Task: estimate the PBE+D3(BJ) result for a two-dimensional (2D) nanosheet of trigonal SnTi3S8 (P-3m1) (2-layer-thick film).
Answer: cleavage energy 0.47 J m⁻²

Task: estimate the LDA result for a sheet of ZrSnSe4 (P2/m) (2 layers).
Answer: cleavage energy 0.23 J m⁻²

Task: estimate the r2SCAN+D4 result for a sheet of AlCl3 (C2/m) (4 layers).
Answer: cleavage energy 0.16 J m⁻²

Q: What does PBE+D3(BJ) give for a two-dimensional (2D) nanosheet of orthorhombic Sb2Se3 (Pnma) (1L)?
A: The cleavage energy is 0.55 J m⁻².

Task: estimate the MACE-MPA-0+D3(BJ) (machine-learned potential) result for a two-dimensional (2D) nanosheet of monoclinic Ga3In3Se5Te (Cm) (2-layer-thick film).
Answer: cleavage energy 0.29 J m⁻²

Task: estimate the PET-MAD-S 1.6+D3(BJ) (machine-learned potential) result for a two-dimensional (2D) nanosheet of monoclinic WMoS4 (C2/m) (3-layer-thick film).
Answer: cleavage energy 0.51 J m⁻²

Task: estimate the r2SCAN+rVV10 result for a sheet of O1-NiO2 (P-3m1) (2 layers).
Answer: cleavage energy 0.39 J m⁻²

Task: estimate the LDA result for a two-dimensional (2D) nanosheet of orthorhombic Sn3CdO4 (Amm2) (1L).
Answer: cleavage energy 0.55 J m⁻²

Q: What does vdW-DF-C09 give for a two-dimensional (2D) nanosheet of orthorhombic VOClBr (Imm2) (1L)?
A: The cleavage energy is 0.41 J m⁻².

Task: estimate the PBE+D3(BJ) result for a two-dimensional (2D) nanosheet of 2H-SnS2 (P-3m1) (4-layer-thick film).
Answer: cleavage energy 0.33 J m⁻²

Task: estimate the PET-OMat-S+D3(BJ) (machine-learned potential) result for a sheet of WSSe (R3m) (1 layer).
Answer: cleavage energy 0.55 J m⁻²

Task: estimate the optB88-vdW result for a two-dimensional (2D) nanosheet of rhombohedral CaSiTe3 (R3m) (1L).
Answer: cleavage energy 0.38 J m⁻²

Q: What does PET-OMat-S+D3(BJ) (machine-learned potential) give for a sheet of W2MoS6 (Cm) (2 layers)?
A: The cleavage energy is 0.52 J m⁻².

Task: estimate the LDA result for a two-dimensional (2D) nanosheet of rhombohedral TaS2 (R-3m) (4-layer-thick film).
Answer: cleavage energy 0.35 J m⁻²

Task: estimate the PBE+D3(BJ) result for a sheet of W3MoS6Se2 (Cm) (2 layers).
Answer: cleavage energy 0.58 J m⁻²

Q: What does PET-OMat-S+D3(BJ) (machine-learned potential) give for a two-dimensional (2D) nanosheet of hexagonal Ga2TeSe (P63mc) (1L)?
A: The cleavage energy is 0.31 J m⁻².

Task: estimate the PET-MAD-S 1.6+D3(BJ) (machine-learned potential) result for a two-dimensional (2D) nanosheet of hexagonal PbI2 (P63mc) (1L).
Answer: cleavage energy 0.18 J m⁻²

Q: What does PBE+D3(BJ) give for a two-dimensional (2D) nanosheet of rhombohedral BiSb7Te12 (R3m) (1L)?
A: The cleavage energy is 0.47 J m⁻².

Q: What does r2SCAN+D3(BJ) give for a two-dimensional (2D) nanosheet of monoclinic SnHfS4 (P2/m) (1L)?
A: The cleavage energy is 0.30 J m⁻².

Task: estimate the PET-OMAD-S+D3(BJ) (machine-learned potential) result for a two-dimensional (2D) nanosheet of monoclinic InSe (2-layer-thick film).
Answer: cleavage energy 0.85 J m⁻²

Q: What does PET-OMAD-S+D3(BJ) (machine-learned potential) give for a two-dimensional (2D) nanosheet of rhombohedral GaInSeTe (R3m) (3-layer-thick film)?
A: The cleavage energy is 0.50 J m⁻².

Task: estimate the PBE+D3(BJ) result for a two-dimensional (2D) nanosheet of beta-HfNI (2-layer-thick film).
Answer: cleavage energy 0.36 J m⁻²

Task: estimate the PET-MAD-S 1.6+D3(BJ) (machine-learned potential) result for a two-dimensional (2D) nanosheet of trigonal GeSSe (P3m1) (4-layer-thick film).
Answer: cleavage energy 0.37 J m⁻²

Q: What does r2SCAN+D3(BJ) give for a sheet of In2S3 (R-3m) (1 layer)?
A: The cleavage energy is 0.29 J m⁻².

Task: estimate the MACE-MPA-0+D3(BJ) (machine-learned potential) result for a two-dimensional (2D) nanosheet of 3R-MoSe2 (3-layer-thick film).
Answer: cleavage energy 0.52 J m⁻²

Task: estimate the PBE+D4 result for a two-dimensional (2D) nanosheet of rhombohedral In2TeSe (R3m) (1L).
Answer: cleavage energy 0.32 J m⁻²

Q: What does PBE+D3(BJ) give for a two-dimensional (2D) nanosheet of 3R-NbS2 (R3m) (1L)?
A: The cleavage energy is 0.55 J m⁻².

Q: What does PBE+D3(BJ) give for a sheet of TaWS4 (Cm) (1 layer)?
A: The cleavage energy is 0.59 J m⁻².

Task: estimate the PBE+D3(BJ) result for a two-dimensional (2D) nanosheet of rhombohedral SrSbSe3 (R-3) (1L).
Answer: cleavage energy 0.26 J m⁻²

Q: What does rev-vdW-DF2 give for a two-dimensional (2D) nanosheet of trigonal Pb3SiC2 (P3m1) (2-layer-thick film) (remark: doubtful)?
A: The cleavage energy is 0.46 J m⁻².

Q: What does r2SCAN+D3(BJ) give for a two-dimensional (2D) nanosheet of trigonal Zn2PBr (P3m1) (4-layer-thick film)?
A: The cleavage energy is 0.32 J m⁻².

Q: What does SevenNet-l3i5+D3(BJ) (machine-learned potential) give for a two-dimensional (2D) nanosheet of monoclinic ScInTe3 (Cm) (3-layer-thick film)?
A: The cleavage energy is 0.44 J m⁻².